Electrons in CaO2 (Pna21) was studied in HSE06+SOC, where its largest ratio of power factor to scattering time at 300 K equals 32 ×10¹⁰ W/(m K² s), its largest ratio of power factor to scattering time at 600 K equals 53 ×10¹⁰ W/(m K² s) and its largest ratio of power factor to scattering time at 900 K equals 59 ×10¹⁰ W/(m K² s).
Pd5Cd (Cmmm) was studied in PET-OMat-S (machine-learned potential), where its frequency of the lowest Γ-point optical mode (negative values denote imaginary frequencies) equals 105.8 cm^-1.
Within DFT-PBEsol, a Si-for-Al substitution in AlZnCuBa (R3m, rhombohedral) (1 in 8) is found to have a DOS near E_F (about ±0.4 eV) of 0.562 states/eV per atom.
Within r2SCAN+U, Ti5MgO10 (P21, monoclinic) is found to have a ρ of 3.79 g/cm3 and a decomposition energy (negative if stable) of -3 meV/atom.
ScY3C2S2 (P3m1, trigonal) was studied in DFT-PBEsol, where its DOS near E_F (about ±0.2 eV) equals 0.064 states/eV per atom, its G_Hill equals 79.15 GPa, its E_Hill equals 193.7 GPa, its single-crystal elastic constant C11 equals 216.2 GPa, its single-crystal elastic constant C12 equals 68.56 GPa and its single-crystal elastic constant C13 equals 59.11 GPa.
Within DFT (r2SCAN), layered hexagonal MoMgN2 is found to have a convex hull distance ΔE_hull of 0.0 meV/atom, a cohesion energy of 5.30 eV per atom and a ρ of 6.38 g/cm3.
Ti4BaS8 (R-3m, rhombohedral) was studied in hybrid DFT (HSE06), where its max abs(m) in Ti atomic spheres equals 0.44 μB.
A vacant Zr site in zircon (ZrSiO4) was studied in r2SCAN with HSE06 band edges, where its ZPL position for electron capture by a center of charge -3 equals 4.05 eV, its lattice relaxation energy for electron capture by the -3 charge state equals 1.34 eV, its ⟨ħω⟩ (e⁻ capture, initial q = -3) equals 81 meV, its lower bound to the Huang-Rhys S factor for electron capture at a centre in charge state -3 equals 16.6, its classical electron capture barrier for charge state -3 equals 1.36 eV and its peak emission energy E_em for electron capture at charge -3 (if radiative) equals 2.70 eV.
Cu2CaF12 (P-4m2, tetragonal) was studied in r2SCAN+rVV10, where its conduction-band density-of-states effective mass equals 1.1 m₀, its conduction band effective density of states N_c at 300 K equals 3e+19 cm⁻³, its energy separation to the next conduction band equals 0.00 eV, its m_h equals 4.4 m₀, its valence-band density-of-states effective mass equals 13 m₀ and its effective DOS N_v (T = 300 K) equals 1.1e+21 cm⁻³.
Within DFT (r2SCAN), CoPt2 (Pnma) is found to have a cohesion energy of 5.49 eV per atom, a ρ of 17.65 g/cm3 and a heat of formation with spin-orbit effects included of -0.111 eV per atom.
Mn3Ta2Ti3 (Immm, orthorhombic) was studied in DFT (r2SCAN), where its average Ti Bader charge equals 1.05 e, its average Ta Bader charge equals -0.16 e and its average Mn Bader charge equals -0.94 e.
Lu2Ir3Ga (R-3m) was studied in SCAN+rVV10, where its computed E_g equals 0.00 eV.
Within r2SCAN with hybrid band edges, a-Be0.9Ti0.1O1.1 deposited on Si (remark: a learned potential made the glass; this method failed its lab check) is found to have a ΔE_c (Be0.9Ti0.1O1.1 minus Si) of 1.553 eV and a ΔE_v (barrier for holes from Si into Be0.9Ti0.1O1.1) of 4.008 eV.
Within r2SCAN+rVV10, C12H18 (P-1, triclinic) is found to have an elastic constant C11 of 18.8 GPa, an elastic constant C12 of 14.7 GPa, an elastic constant C13 of 5.7 GPa, an elastic constant C22 of 18.2 GPa, an elastic constant C23 of 4.3 GPa and an elastic constant C33 of 32.1 GPa.
ordered Hg0.5Zn0.5S (Cm, monoclinic) was studied in DFT (r2SCAN), where its powder SHG coefficient equals 34.8 pm/V, its largest second-harmonic generation d coefficient for all-parallel polarisations equals 55.7 pm/V and its nonlinear optical Miller delta δ_M equals 0.154 pm/V.
A vacancy–N defect pair (Vac_O–N_O) in hexagonal La2O3 (P-3m1, trigonal) was studied in DFT (r2SCAN) (remark: a level of N_O–v_O may be missing), where its binding energy E_b for N_O^× + Vac_O^•• ⇌ (N_O–Vac_O)^•• (positive means attraction) equals 0.00 eV, its binding energy E_b for N_O′ + Vac_O^•• ⇌ (N_O–Vac_O)^• (positive means attraction) equals 0.30 eV, its binding energy E_b for N_O′ + Vac_O^• ⇌ (N_O–Vac_O)^× (positive means attraction) equals 0.17 eV, its binding energy E_b for N_O′ + Vac_O^× ⇌ (N_O–Vac_O)′ (positive means attraction) equals 0.00 eV and its binding energy E_b for N_O′ + Vac_O′′ ⇌ (N_O–Vac_O)′′′ (positive means attraction) equals -0.25 eV.
Within DFT (r2SCAN), YOsGeSi (P21/m) is found to have an Y 4d electron count per atom (filled states) of 2.1, a normalized first moment of the occupied Y 4d projected density of states about E_F of -2.74 eV, an Os 5d electron count per atom (filled states) of 7.3, a normalized first moment of the occupied Os 5d projected density of states about E_F of -3.15 eV, a Ge 4s electron count per atom (filled states) of 1.4 and a normalized first moment of the occupied Ge 4s projected density of states about E_F of -9.22 eV.
NaBaScB2O6 (R-3, rhombohedral) was studied in hybrid DFT (HSE06), where its computed E_g equals 5.83 eV.
Within DFT (r2SCAN), PaCuLiS3 (P21/m, monoclinic) is found to have a convex hull distance ΔE_hull of 46 meV/atom, a cohesion energy of 4.86 eV per atom, a ρ of 5.80 g/cm3 and a heat of formation with spin-orbit effects included of -1.410 eV per atom.
Within r2SCAN with HSE06 band edges, a vacant La site in rhombohedral perovskite GaLaO3 (in the growth that favours it most) (remark: further charges may be stable) is found to have an E_form at the VBM (q = +3) of 3.97 eV, an E_form at the VBM (q = +1) of 4.47 eV, an E_form at the VBM (q = 0) of 5.64 eV, an E_form at the VBM (q = -1) of 6.88 eV, an E_form at the VBM (q = -2) of 7.23 eV and an E_form at the VBM (q = -3) of 8.58 eV.
Within r2SCAN+rVV10, C16H28Cl6MnN4 (P-1, triclinic) is found to have a site-resolved magnetic moment (Mn) of 4.43 μB.
Within r2SCAN+rVV10 with HSE06 band edges, a F-for-S substitution in TlGeS2 (Pnma, orthorhombic) (site 4c at 0.01 0.25 0.92, in the growth that favours it most) is found to have a midgap formation energy of 0.57 eV.
In3AgSe5 (P1, triclinic) was studied in r2SCAN and r2SCAN+rVV10 (remark: signs depend on the cell's orientation), where its electro-optical coefficient r22 equals -0.66 pm/V, its electro-optical coefficient r12 equals 0.58 pm/V, its electro-optical coefficient r33 equals -0.37 pm/V, its electro-optical coefficient r11 equals -0.21 pm/V, its electro-optical coefficient r43 equals -0.19 pm/V and its electro-optical coefficient r32 equals -0.15 pm/V.
In3Cu (Pnma, orthorhombic) was studied in DFT (r2SCAN), where its minimum Cu–In interatomic distance equals 2.72 Å.
Tl2Zr2SnSe6 (C2/m) was studied in r2SCAN+rVV10, where its principal component of the electric field gradient at the thallium site equals -6.11 ×10²¹ V/m², its asymmetry parameter of the electric field gradient at Tl equals 0.09, its principal component of the electric field gradient at the zirconium site equals -0.88 ×10²¹ V/m², its asymmetry parameter of the electric field gradient at Zr equals 0.94, its magnitude of C_Q(Zr) equals 3.73 MHz and its highest zero-field quadrupole resonance frequency of the Zr nuclei equals 0.997 MHz.
Within DFT (r2SCAN), PtSr2Ge3 (Fmmm, orthorhombic) is found to have an average Sr Bader charge of 1.42 e, an average Pt Bader charge of -1.29 e and an average Ge Bader charge of -0.52 e.
Within hybrid DFT (HSE06), HfSc3Rb3Se8 (R-3m, rhombohedral) is found to have a computed min. direct gap of 1.96 eV, a computed band gap including spin-orbit coupling of 1.79 eV and a computed direct band gap with SOC of 1.79 eV.
Within DFT (r2SCAN), a-Si0.6Be0.4O0.97N0.42 deposited on 4H-SiC (remark: a learned potential made the glass) is found to have a density of the dielectric of 2.422 g/cm3 and an optical dielectric constant of the insulator of 2.725.
W3TaTi22Sc7N33 (Cm, monoclinic) was studied in DFT (r2SCAN), where its ρ equals 6.49 g/cm3, its cohesion energy equals 6.67 eV per atom and its density of states at the Fermi energy equals 0.29 per eV per atom.
Within hybrid DFT (HSE06), HgLiKSe2 (C2/m, monoclinic) is found to have a computed E_g of 1.62 eV.
Within DFT (r2SCAN), Fe5B2P (I4/mcm) is found to have a principal component of the electric field gradient at the boron site of -0.08 ×10²¹ V/m², an asymmetry parameter of the electric field gradient at B of 0.91, a magnitude of C_Q(B) of 0.082 MHz, a highest zero-field quadrupole resonance frequency of the B nuclei of 0.046 MHz, a principal component of the electric field gradient at the phosphorus site of 2.65 ×10²¹ V/m² and an asymmetry parameter of the electric field gradient at P of 0.00.
Within PBEsol+U, GaVF3 (Pm-3m, cubic) (+2% biaxial strain in the (001) plane) is found to have a net magnetic moment μ of 0.00 μB per atom.